Formula & Symmetry & Method & Result \\
\hline
Ru2IrO6 & P321 & r2SCAN & energy above hull 93 meV/atom; cohesive energy 5.11 eV/atom; states at Fermi level 0.36 per eV per atom; unenhanced Sommerfeld coefficient 7.65 mJ/(mol K²); density 8.69 g/cm³; formation energy with spin-orbit coupling -1.040 eV/atom \\
GaPd2Sr3 & Pnma & r2SCAN & energy above hull 32 meV/atom; cohesive energy 3.31 eV/atom; states at Fermi level 0.63 per eV per atom; unenhanced Sommerfeld coefficient 8.94 mJ/(mol K²); density 5.13 g/cm³ \\